{"formula": "Cd2Sn2As3P", "sg": "C2", "xc": "r²SCAN+rVV10", "lattice thermal conductivity in its best direction at 300 K by the Boltzmann equation in r2SCAN [W/(m K)]": 8.62}